First-principles data

crystal  space group  lab value  functional  remark  result
trigonal Tl3CdMn2F9 (thallium cadmium manganese fluoride)  P-3m1  -  r2SCAN+U  -  E_above_hull 0.0 meV/atom; density ρ 7.03 g cm⁻³; ΔEf with SOC -2.437 eV/atom
trigonal RbNaNbCl6 (rubidium sodium niobium chloride)  P-31c  -  r2SCAN+rVV10  -  E_above_hull 57 meV/atom; cohesive energy 3.72 eV/atom; density ρ 2.49 g cm⁻³
monoclinic RbTl3U2S6 (rubidium thallium uranium sulfide)  C2/m  -  r2SCAN+rVV10  -  E_above_hull 46 meV/atom; cohesive energy 4.45 eV/atom; density ρ 6.66 g cm⁻³; ΔEf with SOC -1.215 eV/atom
C16H12O2  P21  -  r2SCAN+rVV10  -  E_above_hull 189 meV/atom; cohesive energy 5.35 eV/atom; density ρ 1.39 g cm⁻³
tetragonal DyBi2O4I  P4/mmm  -  DFT-r2SCAN  4f levels left out  E_above_hull 0.0 meV/atom; density ρ 8.67 g cm⁻³; ΔEf with SOC -2.013 eV/atom
monoclinic BaAgBiTe3 (barium silver bismuth telluride)  P21/m  -  r2SCAN+rVV10  -  E_above_hull 4 meV/atom; cohesive energy 3.42 eV/atom; density ρ 6.78 g cm⁻³; ΔEf with SOC -0.797 eV/atom
rhombohedral CaZrO3 (calcium zirconium oxide)  R-3  CaZrO3 (perovskite type, Pnma): density 4.621 g/cm³ (X-ray cell volume)  DFT-r2SCAN  -  E_above_hull 17 meV/atom; cohesive energy 6.84 eV/atom; density ρ 4.36 g cm⁻³
monoclinic Rb2Li2PaS4 (rubidium lithium protactinium sulfide)  C2/m  -  r2SCAN+rVV10  -  E_above_hull 0.0 meV/atom; cohesive energy 4.38 eV/atom; density ρ 4.08 g cm⁻³; ΔEf with SOC -1.703 eV/atom
orthorhombic Na2N2O3·H2O  Pbcm  -  DFT-r2SCAN  -  E_above_hull 152 meV/atom; cohesive energy 3.68 eV/atom; density ρ 2.30 g cm⁻³
monoclinic K2Ce2HfS6 (potassium cerium hafnium sulfide)  C2/m  -  r2SCAN+rVV10  -  E_above_hull 38 meV/atom; cohesive energy 5.27 eV/atom; density ρ 3.90 g cm⁻³; ΔEf with SOC -2.014 eV/atom
monoclinic Na6CdSi2 (sodium cadmium silicide)  C2/m  -  DFT-r2SCAN  -  E_above_hull 30 meV/atom; cohesive energy 1.90 eV/atom; density ρ 2.21 g cm⁻³
InS  P63/mmc  InS (Pnnm): density 5.18 g/cm³  r2SCAN+rVV10  -  E_above_hull 15 meV/atom; cohesive energy 3.55 eV/atom; density ρ 4.64 g cm⁻³